DFT results

We ran r2SCAN meta-GGA on Hf2TaVGe2 in Immm and found that its intensity reflection coefficient at 450 nm is 48 %, its intensity reflection coefficient at 550 nm is 53 %, its intensity reflection coefficient at 633 nm is 56 % and its intensity reflection coefficient at 650 nm is 56 %.
When Ni5SbSe2 in I4/mmm is calculated with r²SCAN+rVV10, the intensity reflection coefficient at 450 nm is 45 %, the intensity reflection coefficient at 550 nm is 61 %, the intensity reflection coefficient at 633 nm is 61 % and the intensity reflection coefficient at 650 nm is 60 %.
When Sc3AlC3 in Pmma is calculated with r2SCAN meta-GGA, the intensity reflection coefficient at 450 nm is 37 %, the intensity reflection coefficient at 550 nm is 39 %, the intensity reflection coefficient at 633 nm is 46 % and the intensity reflection coefficient at 650 nm is 46 %.
We ran r2SCAN meta-GGA on La4Pt3Te in P63/mmc and found that its intensity reflection coefficient at 450 nm is 29 %, its intensity reflection coefficient at 550 nm is 31 %, its intensity reflection coefficient at 633 nm is 65 % and its intensity reflection coefficient at 650 nm is 65 %.
When Y2Ru2Si2B in C2/m is calculated with r2SCAN meta-GGA, the intensity reflection coefficient at 450 nm is 44 %, the intensity reflection coefficient at 550 nm is 44 %, the intensity reflection coefficient at 633 nm is 41 % and the intensity reflection coefficient at 650 nm is 41 %.
We ran r2SCAN meta-GGA on Ti5FeIr4 in P4/mmm and found that its intensity reflection coefficient at 450 nm is 52 %, its intensity reflection coefficient at 550 nm is 55 %, its intensity reflection coefficient at 633 nm is 53 % and its intensity reflection coefficient at 650 nm is 53 %.
When ScZrPt4Si2 in Amm2 is calculated with r2SCAN meta-GGA, the intensity reflection coefficient at 450 nm is 52 %, the intensity reflection coefficient at 550 nm is 52 %, the intensity reflection coefficient at 633 nm is 50 % and the intensity reflection coefficient at 650 nm is 49 %.
We ran r2SCAN meta-GGA on ordered ZrTiSb0.5As0.5 in I4mm and found that its intensity reflection coefficient at 450 nm is 48 %, its intensity reflection coefficient at 550 nm is 50 %, its intensity reflection coefficient at 633 nm is 51 % and its intensity reflection coefficient at 650 nm is 52 %.
We ran r2SCAN meta-GGA on SmPtSn in Pnma and found that its intensity reflection coefficient at 450 nm is 41 %, its intensity reflection coefficient at 550 nm is 41 %, its intensity reflection coefficient at 633 nm is 49 % and its intensity reflection coefficient at 650 nm is 50 %.
We ran r2SCAN meta-GGA on Y5RhAg4 in P4/mmm and found that its intensity reflection coefficient at 450 nm is 36 %, its intensity reflection coefficient at 550 nm is 39 %, its intensity reflection coefficient at 633 nm is 49 % and its intensity reflection coefficient at 650 nm is 53 %.
We ran r2SCAN meta-GGA on ZrTiInAl in P4mm and found that its intensity reflection coefficient at 450 nm is 47 %, its intensity reflection coefficient at 550 nm is 46 %, its intensity reflection coefficient at 633 nm is 49 % and its intensity reflection coefficient at 650 nm is 50 %.
When La2Pd2Sb in P4/mbm is calculated with r2SCAN meta-GGA, the intensity reflection coefficient at 450 nm is 43 %, the intensity reflection coefficient at 550 nm is 43 %, the intensity reflection coefficient at 633 nm is 50 % and the intensity reflection coefficient at 650 nm is 50 %.